Simulation summary

r2SCAN+rVV10 predicts that LiYCdBr₆ (space group P3̄1c) has a convex hull distance ΔE_hull of 26 meV per atom, an E_coh of 3.45 eV/atom and a density ρ of 4.44 g/cm³. r2SCAN+U gives CuMn₂Fe₃(PO₄)₆ (space group P1) a convex hull distance ΔE_hull of 86 meV per atom and a density ρ of 3.55 g/cm³.